Crystal & Symmetry & Theory & Remark & Result \\
\hline
La3Ir2O10 & C2/m & r2SCAN & - & net magnetisation 0.00 μB per formula unit \\
Ba2MnNbO6 & Fm-3m & r2SCAN+SOC & not the ground state & net magnetic moment 4.00 μB per formula unit \\
AgOs2S2Cl & I4/mmm & r2SCAN & - & magnetic moment 0.00 μB per formula unit \\
Ba2TiRuO6 & Fm-3m & AM05 & - & net magnetic moment 2.00 μB per formula unit \\
EuCdGeS4 & Ama2 & r2SCANh & in its own antiferromagnetic order & magnetic moment 0.00 μB/formula unit \\
Nb3Fe2Au & P4/mmm & r2SCAN & another spin order may be lower & net magnetic moment 2.22 μB per formula unit \\
Fe2Co3Pt3 & P-4m2 & PBE & another spin order may be lower & total magnetic moment 11.86 μB per formula unit \\
Mg2Ni6Si5 & Pm-3 & r2SCAN & - & magnetic moment 0.00 μB/formula unit \\
L12 ZrIr3 & Pm-3m & r2SCAN & - & total spin moment 0.00 μB/formula unit \\
Zr4Co3NiSi4 & I-42m & SCAN+rVV10 & another spin order may be lower & total spin moment per formula unit 3.0 μB \\
Ta8N13 & C2/m & r2SCAN & - & net moment per formula unit 0.00 μB \\
Fe3PtPd2 & P4/mmm & PBE & - & net magnetisation 9.85 μB per formula unit \\
Mg2ZnSe2S & P2_1 & r2SCANh & - & total magnetic moment 0.00 μB/formula unit \\
Mn2FeTaO6 & R3 & HSE06 & - & total spin moment 5.0 μB/formula unit \\
AgCd2F5 & P3m1 & r2SCAN & - & net moment per formula unit 0.00 μB \\
B2 YRh & Pm-3m & r2SCAN & - & magnetic moment 0.00 μB per formula unit \\
MnFe3F10 & P2/c & r2SCAN+U & - & total spin moment 0.00 μB/formula unit \\
Na4CuAuSb2 & Pnnm & r2SCAN+rVV10 & - & net moment 0.00 μB/formula unit \\
BaSrMnCu2As2O2 & I4mm & r2SCAN & - & total spin moment 3.92 μB per formula unit \\
GeV2S5 & P2_1/m & r2SCAN+rVV10 & the magnetic order is undecided & magnetic moment per formula unit 0.00 μB \\
Sr2CoSbO6 & I4/m & LDA & not the ground state & total spin moment 0.26 μB/formula unit \\
Mo6Ni6C & Fd-3m & PBE & - & magnetic moment per formula unit 0.00 μB \\
Ra7H12Cl2 & P-6 & r2SCAN & - & net moment 0.00 μB/formula unit \\
Sc3Mg8Al & P-3m1 & r2SCAN & the magnetic order is undecided & net magnetisation 1.57 μB per formula unit \\
Ag2GaAlO4 & P-3m1 & HSE06 & - & total spin moment per formula unit 0.00 μB \\
Cd2As3P & C2 & r2SCAN+rVV10 & - & magnetic moment per formula unit 0.00 μB \\
LaPdSb & P6_3/mmc & r2SCAN+rVV10 & - & net magnetic moment 0.00 μB per formula unit \\
thallium oxychloride & R-3m & rev-vdW-DF2 & - & net magnetic moment 0.00 μB per formula unit \\
Co14Al & P42/mnm & r2SCAN & - & total magnetic moment per formula unit 25.13 μB \\
NbCo3Ge2 & P4/mmm & MS2 & another spin order may be lower & total spin moment per formula unit 2.15 μB \\
LuTa3O9 & Pmc2_1 & r2SCAN & - & M_tot per f.u. 0.00 μ_B \\
SrCu2Si & Pmmn & r2SCAN & - & magnetic moment 0.00 μB per formula unit \\